Task: estimate the DFT (PBEsol) result for Al4As3GaP2 (#160).
Answer: lowest optical-branch frequency at the BZ center (negative for an imaginary mode) 52.60 cm⁻¹, mean κ_lat (T = 300 K) 36.91 W m⁻¹ K⁻¹, lattice contribution to the thermal conductivity normal to the c axis at 300 K 42.48 W m⁻¹ K⁻¹ and lattice thermal conductivity (κ_xx + κ_yy + κ_zz)/3 at 300 K with one isotope per element 37.18 W m⁻¹ K⁻¹

Task: estimate the MACE-MPA-0 (machine-learned potential) result for CoInMn2 (#99).
Answer: lowest optical-branch frequency at the BZ center (negative for an imaginary mode) 112.4 cm⁻¹

Task: estimate the r2SCAN+D3(BJ) result for Na3VS2Se2 (Cmm2).
Answer: lowest optical-branch frequency at the BZ center (negative for an imaginary mode) 23.61 cm⁻¹, average electronic part of the relative permittivity 2.487 and n_avg (long-wavelength limit, mean over directions) 1.577

Q: What does HSE06 hybrid DFT give for Sc3GaAl2N6 (P3m1) (on the lattice of In3GaAl2N6)?
A: The lowest optical-branch frequency at the BZ center (negative for an imaginary mode) is 72.69 cm⁻¹.